At the SevenNet-l3i5+D3(BJ) (machine-learned potential) level, the strontium calcium magnesium oxide SrCa$_4$MgO$_6$ in C2/m shows a formation energy of -2.94 eV per atom. At the r2SCAN level, the V-Mn-Ni compound V$_4$Mn$_3$Ni in Pmmm shows a field gradient Vzz (Ni) of -0.92 ×10²¹ V/m², a field gradient's asymmetry (Ni) of 0.11, a quadrupole coupling size (Ni) of 3.60 MHz and a highest NQR line (Ni) of 1.80 MHz. According to r2SCAN, the strontium platinum tin arsenide Sr$_2$Pt$_4$Sn$_3$As in P-4m2 has a plasma frequency of 4.37 eV, a rms Fermi velocity of 6.28 ×10⁵ m/s, a resistivity times mean free path of 16.7 ×10⁻¹⁶ Ω m², a lowest plasma frequency of 2.13 eV, a highest plasma frequency of 5.14 eV and a resistivity times mean free path along best axis of 12.0 ×10⁻¹⁶ Ω m². According to r2SCAN+rVV10, C5H7N3OS in P-1 has a quadrupole coupling size (S) of 37.3 MHz and a highest NQR line (S) of 20.7 MHz. At the r2SCAN level, HoCuGe in P63mc shows a resistivity at 300 K of 35.0 μΩ cm. According to r2SCAN, SrCO3 in R3m (-1% uniaxial strain along [1-100]) has a lowest optical phonon at the zone centre (negative if imaginary) of 140.9 cm⁻¹, a mean electronic relative permittivity of 2.717 and a long-wavelength refractive index (mean over directions) of 1.648. In the lab, unstrained SrCO3 (Pnma) shows a refractive index of 1.61 (at 589 nm). At the a model fitted to full electron-phonon transport (PBEsol, on bands fitted to HSE06's) level, calcite lutetium borate in R-3c shows a best power factor with electrons, as a mean over directions, by a model fitted to full matrix elements of 2.1 μW/(cm K²). According to r2SCAN, InB4PSb3As in P1 (remark: doubtful) has a mean electron effective mass of 0.30 electron masses. According to r2SCAN, LaMg2Pt4Al in R-3m has a states at the Fermi level per eV per atom of its element (La 5d) of 0.58, a states at the Fermi level per eV per atom of its element (La 4f) of 0.096, a states at the Fermi level per eV per atom of its element (Pt 5d) of 0.19 and a states at the Fermi level per eV per atom of its element (Al 3p) of 0.43. According to r2SCAN, a (010) slab of B-type aluminum metaphosphate (outermost layer O, subsurface PO$_3$) has an outer atoms move out from slab middle (O) of 0.14 Å. According to r2SCAN, the francium lead fluoride FrPbF$_5$ in Imma has a formation energy of -2.42 eV per atom. According to SevenNet-l3i5 (machine-learned potential), ordered NbSe$_{0.5}$S$_{0.5}$ in Fmm2 has a transverse speed of sound in a polycrystal of 2.543 km/s and an elastic Debye temperature of 329.4 K. At the PBEsol level, RhNiSi2 in P4mm shows a formation energy of -0.67 eV per atom. At the r2SCAN level, the a-Pr$_{0.7}$Ga$_{0.3}$O$_{1.5}$/Ge interface (remark: a learned potential made the glass; this method failed its lab check) shows an insulator density of 5.974 g/cm³ and an insulator's optical permittivity of 3.870. At the r2SCAN level, Co$_5$Fe$_2$SiB$_2$ in P4/mbm shows a nearest neighbours (Co–B) of 2.00 Å, a nearest neighbours (Co–Si) of 2.33 Å and a nearest neighbours (Fe–B) of 2.38 Å. According to r2SCAN+U, the barium lanthanum cobalt oxide BaLaCoO$_4$ in Cm has a mean Bader basin volume (Ba) of 21.3 Å³, a mean Bader basin volume (La) of 18.5 Å³, a mean Bader basin volume (Co) of 7.8 Å³ and a mean Bader basin volume (O) of 12.7 Å³. At the LDA level, Cd$_5$S$_2$Se$_2$Te in R3m shows a formation energy of -0.45 eV per atom. According to r2SCAN, Al$_5$C$_3$N in P6$_3$/mmc has a mean linear thermal expansion (100 K) of 2.0 ppm/K, a mean linear thermal expansion (200 K) of 4.7 ppm/K, a mean linear thermal expansion (300 K) of 6.5 ppm/K, a mean linear thermal expansion (400 K) of 7.6 ppm/K, a mean linear thermal expansion (500 K) of 8.2 ppm/K and a mean linear thermal expansion (700 K) of 8.8 ppm/K. At the r2SCAN level, a (001) slab of Dy-Mo-Fe compound DyMo$_2$Fe$_{10}$ in Immm shows a surface energy of 2.45 J/m². According to MS2, zinc silicon nitride in R3m (in the unit cell of ZnGeN$_2$) has a calculated smallest direct gap of 0.475 eV. At the r2SCAN level, FeIr in C2/m shows an elastic constant (C44) of 98.6 GPa, an elastic constant (C55) of 131 GPa, an elastic constant (C66) of 102 GPa, an elastic constant (C15) of 29.0 GPa, an elastic constant (C25) of -25.8 GPa and an elastic constant (C35) of -22.1 GPa. According to HSE06+SOC, electrons in RbLi(NH2)2 in Pnma has a Seebeck coefficient at 300 K (doping 1e+18 per cm³) of -397 μV/K, a Seebeck coefficient at 300 K (doping 1e+19 per cm³) of -207 μV/K and a Seebeck coefficient at 300 K (doping 1e+20 per cm³) of -67 μV/K. According to r2SCAN, Al$_4$CON$_2$ in I-42m has a density of 3.16 g/cm³, an energy above competing phases of 73 meV/atom and a cohesive energy of 5.80 eV/atom. According to r2SCAN, Ta$_3$TiGe$_2$C$_2$ in P3m1 has a formation energy of -0.62 eV per atom. At the HISS level, C8H8OS2 in P-1 shows a hole mass (harmonic mean over directions) of 4.209 m_e. According to r2SCAN, RbTlGe2Cl6 in R3 (remark: doubtful: it relaxed to a cell whose proportions differ from the given one's by over 8%) has a bulk modulus of 8 GPa. At the HSE06 level, a (001) slab of MgPSeS$_2$ in C2/m (outermost layer Se, subsurface 2 S, from the bulk band edges) shows a surface electron affinity of 3.47 eV. According to r2SCAN, the Sc-Mn-Cu-Zn compound ScMnCu$_4$Zn$_2$ in P4/mmm has a largest spin moment within a sphere of 3.83 μB. At the r2SCAN level, Sc3HfNi4 in I4/mmm shows a shear modulus of 51.4 GPa, a Young's modulus of 136 GPa, a Poisson ratio of 0.32, a density of 7.26 g/cm³, a hydrostatic bulk modulus of 126 GPa and a universal anisotropy index of 0.00. According to r2SCAN+rVV10, the potassium lead uranium telluride K$_2$PbUTe$_4$ in P2/m has a formation energy of -1.05 eV per atom. At the PBEsol+D3(BJ) level, Ba2MgInZn2Ga4 in C222 (-1% biaxial strain in the (001) plane) (remark: doubtful) shows a density of states within about 0.2 eV of the Fermi level of 0.425 states/eV per atom. At the r2SCAN+rVV10 level, the calcium indium telluride CaIn$_2$Te$_4$ in I4/m shows a mean electron effective mass of 0.31 electron masses.